Formula	Symmetry	Method	Remark	Result
Au1 La5 Ru2	I4/mcm	r2SCAN	-	plasma energy 2.49 eV; RMS Fermi velocity 3.12 ×10⁵ m/s; product of electrical resistivity ρ and carrier mean free path λ 26.9 ×10⁻¹⁶ Ω m²; ω$_{p}$,min 2.43 eV; ω$_{p}$,max 2.61 eV; resistivity × MFP along the best axis 25.9 ×10⁻¹⁶ Ω m²
Fe3 Pt4 Si1	I4/mmm	HSE06	-	formation energy from the elements -0.6 eV per atom
Ga1 Ni1 Sc2	Fm$\bar{3}$m	r2SCAN	-	450 nm reflectance 49 %; 550 nm reflectance 41 %; 633 nm reflectance 37 %; 650 nm reflectance 36 %
Ag6 O8 Se1 Si1	I4$_{1}$/amd	r2SCAN with spin–orbit coupling	The undoped crystal's own electrons and holes change the coefficient by 10 μV/K or more up to 10²⁰ per cm³ at 300 K, up to 10²⁰ at 600 K and up to 10²¹ at 900 K, and the second set's often at heavier doping and lower temperature too. Those values, of which some even have their sign reversed, hang on the gap, and on giving electrons and holes the same relaxation time. r2SCAN can close a real gap. HSE06 gives these bands a gap of 0.81 eV	ratio of a-axis electrical conductivity to relaxation time at 300 K without doping 0.99 ×10¹⁸ per Ω m s; ratio of a-axis electrical conductivity to relaxation time at 600 K without doping 2.8 ×10¹⁸ per Ω m s; ratio of a-axis electrical conductivity to relaxation time at 900 K without doping 4.9 ×10¹⁸ per Ω m s; undoped electrical conductivity over relaxation time along the c axis at 600 K 3.0 ×10¹⁸ per Ω m s; undoped electrical conductivity over relaxation time along the c axis at 900 K 5.6 ×10¹⁸ per Ω m s